{"compound": "BiCdO2Br", "space_group": "Amm2", "method": "r2SCAN+D4", "conventional cell volume [Å³]": 199.6, "number of formula units Z": 2}